Calculated properties

With r²SCAN, we obtain for Li5Ce5Si4N12 (P-4b2) a magnetization of 0.18 T.
Calculations on Hf₄AlBi₂ (I4/mcm) with r²SCAN yield a magnetization of 0.14 T and a spin polarisation P(EF) of -18 %.
Calculations on NiRhF₆ (Fm3̄m) with r2SCAN+U yield a magnetization of 0.30 T.
With r2SCAN+U, we obtain for montroseite vanadium(III) oxide hydroxide a magnetization of 0.66 T.
With r²SCAN, we obtain for VW₂Al₈ (C2/m) a magnetization of 0.063 T and a spin polarisation P(EF) of -45 %.
With r²SCAN, we obtain for La₂Sc₂Ge₂O (I4/mmm) a magnetization of 0.13 T and a spin polarisation P(EF) of 44 %.
Calculations on Fe₂Pt₂Cu₃ (C2/m) with r²SCAN yield a magnetization of 0.88 T and a spin polarisation P(EF) of -39 %.
With r2SCAN+rVV10, we obtain for KNpTe₂ (R3̄m) a magnetization of 0.32 T.
Calculations on MgNiPdZn (F4̄3m) with r²SCAN yield a magnetization of 0.054 T and a spin polarisation P(EF) of -7 %.
Calculations on KSr2NpBr8 (P2/m) with r2SCAN+rVV10 yield a magnetization of 0.10 T.
Calculations on Y2ZnSi (P21/m) with r²SCAN yield a magnetization of 0.080 T and a spin polarisation P(EF) of 23 %.
Calculations on Rb₃Ce₃InSe₈ (R3̄m) with r2SCAN+rVV10 yield a magnetization of 0.047 T and a spin polarisation P(EF) of 100 %.